Calculated properties

HfSiC₂ [P3m1, No. 156]; PBEsol on HSE06 bands + SOC; mobility of holes parallel to the basal plane at T = 300 K: 33.58 cm²/(V s); μh along c at 300 K: 17.46 cm²/(V s); μh along the stress axis at 300 K: 33.58 cm²/(V s); average μh normal to the stress axis at 300 K: 25.52 cm²/(V s)